r2SCAN+rVV10 run on monoclinic Y3Mn4ZnGa in C2/m, #12 finished: unit-cell volume (Z = 4) = 700.9 Å³
DFT (r2SCAN) run on cubic Ra2CaOsO6 in Fm-3m, #225 finished: conventional cell volume = 605.6 Å³, number of atoms in the cell = 40, volume per atom = 15.14 Å³
DFT (r2SCAN) run on orthorhombic TiGeO4 in Cmcm, #63 finished: unit-cell volume (24 atoms) = 279.4 Å³
r2SCAN+rVV10 run on rhombohedral AgCrTe2 in R3m, #160 finished: cell volume V (hexagonal axes) = 310.1 Å³, number of formula units Z = 3